DFT results

Calculations on monoclinic MoTa3 in P21/m with r2SCAN yield a D(E_F) of 0.86 per eV per atom.
With r2SCAN, we obtain for Cu2SiSe2S in Cmc21 a powder SHG coefficient of 24.5 pm/V, a largest nonlinear optical coefficient d with fundamental and second harmonic polarised in the same direction of 30.9 pm/V and a Miller coefficient of 0.048 pm/V.
With r²SCAN+rVV10, we obtain for monoclinic Ta2ZrTe6 in C2/m a calculated energy band gap of 0.00 eV.
With r²SCAN+rVV10, we obtain for Ag2SiTe4 in I-42m a mean atomic volume of 30.0 A^3/atom.
With r2SCAN, we obtain for Ag3CuRh2O6 in C2/m a ratio of bulk to shear moduli (K/G) of 4.12, a speed of sound (longitudinal) of 5.19 km/s, a transverse sound velocity of 2.22 km/s, an average sound velocity of 2.51 km/s, a Debye temperature of 323 K and a minimum lattice thermal conductivity κ_min of 1.0 W m-1 K-1.
Calculations on C4H4F3LiO6S in P21/c with r²SCAN+rVV10 yield a S 3p electron count per atom (filled states) of 1.4, a barycentre of the filled part of the S 3p band referenced to the valence band edge E_v of -5.61 eV, a F 2p electron count per atom (filled states) of 5.1 and a barycentre of the filled part of the F 2p band referenced to the valence band edge E_v of -5.06 eV.
With SCAN0, we obtain for rhombohedral Bi2ScNaO6 in R3 (-3% biaxial strain in the (0001) plane) a calculated lowest direct bandgap of 2.982 eV.
Calculations on a substitutional C impurity at the N site in monoclinic ordered Ga0.25Al0.75N in Pm with the study of a defect (r²SCAN, against HSE06's band edges) yield an E_f(defect) at E_F = (E_V + E_C)/2 for the most favorable chemical potentials of 2.70 eV.
Calculations on double perovskite YbSr2SbO6 with r²SCAN shifted to the HSE06 gap yield a n(0) of 1.76, a high-frequency relative permittivity of 3.10, an optical constant n at 589 nm of 1.78, a long-wavelength birefringence of 0.013, a birefringence at 589 nm of 0.015 and an Abbe coefficient of 77.
Calculations on the (001) surface plane of body-centered tetragonal indium (outermost layer In, subsurface In) with r2SCAN yield a work function φ of 3.97 eV. In experiments on In (I4/mmm), the work function is 4.09 eV (polycrystal, photoelectric effect).
Calculations on orthorhombic Na4RbCsAs2 in Pmm2 with PBEsol yield a mean atomic volume of 32.3 A^3/atom.
With r²SCAN + SOC, we obtain for n-type carriers in monoclinic TiZr2Pb3O9 in Cm a thermopower S with 1e+18 carriers/cm³ at 300 K of -496 μV K⁻¹, a thermopower S with 1e+19 carriers/cm³ at 300 K of -304 μV K⁻¹, a thermopower S with 1e+20 carriers/cm³ at 300 K of -149 μV K⁻¹ and a thermopower S with 1e+21 carriers/cm³ at 300 K of -55 μV K⁻¹.
With r²SCAN+rVV10, we obtain for Ag(110) [Fm-3m] grown on Nb3S4(10-10) [P63/m] a work of separation per unit area of 1.27 J/m2, a minimum interfacial distance of 2.59 Å and a contact potential of 0.55 eV.
Calculations on orthorhombic ZnCuF4 in Cmmm with HSE06 yield a calculated smallest direct band-gap energy E_g,dir of 3.98 eV.
Calculations on orthorhombic FeUB4 in Pbam with r2SCAN yield a U-site μ_spin magnitude (incl. SOC) of 0.97 μB, a Fe-site μ_spin magnitude (incl. SOC) of 1.43 μB and a total spin moment M_spin with spin–orbit coupling (SOC) of 2.52 μB per formula unit.
Calculations on tetragonal AgCuCa2 in P4/mmm with r2SCAN yield a formation energy from the elements of -0.13 eV atom⁻¹.
Calculations on tetragonal GaRhSr in P4/nmm (+1.5% biaxial strain in the (001) plane, other dimensions held) with HISS (remark: without LO-TO splitting) yield a top zone-centre optical mode of 227 cm⁻¹.
With r2SCAN, we obtain for monoclinic NbTi2Se4 in C2/m an electric field gradient V_zz at Ti of -3.18 ×10²¹ V/m², a titanium electric field gradient (EFG) asymmetry parameter of 0.28, a magnitude of the Ti quadrupole coupling constant of 19.0 MHz, a highest Ti NQR frequency of 4.04 MHz, an electric field gradient V_zz at Nb of -3.14 ×10²¹ V/m² and a niobium electric field gradient (EFG) asymmetry parameter of 0.53.
Calculations on orthorhombic arsenic pentaselenide in Fdd2 with a fit to the RPA's screening (on r²SCAN's bands) yield an inverse screening radius of 1.15 Å⁻¹.
Calculations on monoclinic Cu2Pd8Ni in C2/m with r2SCAN yield a formation energy from the elements of -0.03 eV atom⁻¹.
Calculations on tetragonal PdTb2BaO5 in P4/mbm (at 600 K) with r2SCAN yield a phonon thermal conductivity along the a axis of 1.7 W m-1 K-1, a lattice contribution to the b-axis thermal conductivity of 1.7 W m-1 K-1 and a lattice thermal conductivity along [001] of 2.2 W m-1 K-1.
Calculations on the a-Ho2O3–monolayer WSe2 interface with r²SCAN with hybrid band edges (remark: a learned potential made the glass; this method failed its lab check; 4f levels left out) yield a conduction-edge offset (Ho2O3 minus WSe2) of 2.471 eV and a valence-edge offset (barrier for holes from WSe2 into Ho2O3) of 1.01 eV.
Calculations on Ir-193 Mossbauer data on hexagonal SnIrTm in P-62m with r2SCAN yield a ⟨δ⟩ relative to Ir metal of 0.69 mm/s.
Calculations on LiTlAgCl3 in P21/m with r²SCAN+rVV10 yield an electron effective mass for density of states calculations of 1.1 mₑ, an effective density of states in the conduction band at 300 K of 3e+19 cm^-3, an E_CB2 − E_CB1 of 0.57 eV, an effective mass of a hole (m*_h) of 3.7 mₑ, a m_h* (DOS) of 8.1 mₑ and an effective density of states in the valence band at 300 K of 5.8e+20 cm^-3.
Calculations on monoclinic GaHgCl3 in P21 with r²SCAN+rVV10 yield a barycentre of the filled part of the Cl 3p band referenced to the valence band edge E_v of -2.05 eV.
Calculations on orthorhombic CdSc2 in Cmcm with r2SCAN yield a calculated energy band gap of 0.00 eV.
With r2SCAN, we obtain for triclinic RbPTeO5 in P-1 an energy above the hull (EAH) of 0.0 meV per atom, an atomisation energy per atom of 4.52 eV atom⁻¹, a ρ_calc of 3.99 g/cm³ and a ΔE_f with SOC of -1.935 eV atom⁻¹.
With r2SCAN, we obtain for tetragonal Na4OBr2 in I4/mmm a static dielectric constant ε_0 of 8.2.
Calculations on HfTiMnPt in P4mm with HSE06 yield a min. optical phonon freq. at Γ (imag. as negative) of 119.8 cm⁻¹.
With r²SCAN+rVV10, we obtain for orthorhombic HfNiBeS4 in Pnma a calculated smallest direct band-gap energy E_g,dir of 0.77 eV.
Calculations on tetragonal Sn4RhNi in I4/mcm with r2SCAN yield an average interband ε₂ between 800 and 2500 nm of 38.
With r2SCAN, we obtain for tetragonal Au4MgCa3 in P4/mmm a shear modulus of elasticity of 23.0 GPa, a Young modulus of 61.4 GPa, a Poisson's ratio ν of 0.33, a ρ_calc of 8.80 g/cm³, a bulk modulus (K) of 61.8 GPa and a universal anisotropy factor A_U of 0.19.